{"compound": "Sc4RuAl", "space_group": "#15", "method": "DFT (r2SCAN)", "ε_2 at 3 eV excluding the intraband (Drude) term": 13, "ε_2 at 5 eV excluding the intraband (Drude) term": 7.0}
{"compound": "SrRhAl3", "space_group": "P4/nmm", "method": "DFT (r2SCAN)", "ε_2 at 3 eV excluding the intraband (Drude) term": 9.1, "ε_2 at 5 eV excluding the intraband (Drude) term": 7.5}
{"compound": "Y2Rh2Si", "space_group": "#15", "method": "DFT (r2SCAN)", "ε_2 at 3 eV excluding the intraband (Drude) term": 13, "ε_2 at 5 eV excluding the intraband (Drude) term": 7.6}
{"compound": "Cu8Ge3", "space_group": "#12", "method": "DFT (r2SCAN)", "ε_2 at 3 eV excluding the intraband (Drude) term": 9.8, "ε_2 at 5 eV excluding the intraband (Drude) term": 8.4}
{"compound": "La2PdPt4Ga3", "space_group": "#115", "method": "DFT (r2SCAN)", "ε_2 at 3 eV excluding the intraband (Drude) term": 11, "ε_2 at 5 eV excluding the intraband (Drude) term": 8.4}
{"compound": "Ca3Ni7In2", "space_group": "R-3m", "method": "DFT (r2SCAN)", "ε_2 at 3 eV excluding the intraband (Drude) term": 9.2, "ε_2 at 5 eV excluding the intraband (Drude) term": 4.2}
{"compound": "V6CN3", "space_group": "#146", "method": "DFT (r2SCAN)", "ε_2 at 0.5 eV excluding the intraband (Drude) term": 88, "ε_2 at 0.75 eV excluding the intraband (Drude) term": 73, "ε_2 at 1 eV excluding the intraband (Drude) term": 50, "ε_2 at 1.25 eV excluding the intraband (Drude) term": 36, "ε_2 at 1.5 eV excluding the intraband (Drude) term": 31, "ε_2 at 2 eV excluding the intraband (Drude) term": 24}
{"compound": "Nb4Zn", "space_group": "Fmmm", "method": "DFT (r2SCAN)", "ε_2 at 3 eV excluding the intraband (Drude) term": 18, "ε_2 at 5 eV excluding the intraband (Drude) term": 12}
{"compound": "W2CoB2", "space_group": "#71", "method": "DFT (r2SCAN)", "ε_2 at 3 eV excluding the intraband (Drude) term": 17, "ε_2 at 5 eV excluding the intraband (Drude) term": 14}
{"compound": "Mg3Cu13", "space_group": "#99", "method": "DFT (r2SCAN)", "ε_2 at 3 eV excluding the intraband (Drude) term": 9.0, "ε_2 at 5 eV excluding the intraband (Drude) term": 5.8}
{"compound": "Y2CrAlC", "space_group": "#123", "method": "DFT (r2SCAN)", "ε_2 at 3 eV excluding the intraband (Drude) term": 15, "ε_2 at 5 eV excluding the intraband (Drude) term": 5.0}
{"compound": "Zr2Ag", "space_group": "C2/m", "method": "DFT (r2SCAN)", "ε_2 at 0.5 eV excluding the intraband (Drude) term": 66, "ε_2 at 0.75 eV excluding the intraband (Drude) term": 46, "ε_2 at 1 eV excluding the intraband (Drude) term": 38, "ε_2 at 1.25 eV excluding the intraband (Drude) term": 35, "ε_2 at 1.5 eV excluding the intraband (Drude) term": 30, "ε_2 at 2 eV excluding the intraband (Drude) term": 25}